First-principles data

PBEsol predicts that CaMgPd2Si2 [P-3m1] has a unit cell volume (6 atoms) of 106.7 Å³. r²SCAN gives La2FeSi4 [Amm2] a unit cell volume (Z = 2) of 295.8 Å³. r2SCAN+rVV10 gives Pb2GeS4 [P21/c] a unit cell volume of 700.3 Å³ and a number of formula units Z of 4. PBEsol gives CePtZn2 [Cmcm] a unit cell volume (Z = 4) of 290.9 Å³ and a volume per atom of 18.18 Å³. LDA gives BeAl2O4 (beryllium aluminum oxide) [Pnma] a unit cell volume of 222.6 Å³ and a number of atoms in the cell of 28. r2SCAN+rVV10 predicts that Rb2CuHCl6 [I4/mmm] has a unit cell volume (20 atoms) of 482.0 Å³. AM05 gives samarium orthoaluminate perovskite a unit cell volume of 208.6 Å³, a number of formula units Z of 4 and a volume per atom of 10.43 Å³. MACE-MPA-0 (machine-learned potential) predicts that Zr3Pd2PtIn3 [P-62m] has a unit cell volume of 179.0 Å³ and a number of formula units Z of 1.